Computed values

formula  space group  functional  DOS within ~0.2 eV of EF [states/eV per atom]  G_VRH [GPa]  VRH Young's modulus [GPa]  elastic stiffness c11 [GPa]  elastic stiffness c12 [GPa]  elastic stiffness c13 [GPa]
CaPt₃Al₂  P6/mmm  optB88-vdW  0.272  71.50  182.5  229.9  72.08  85.95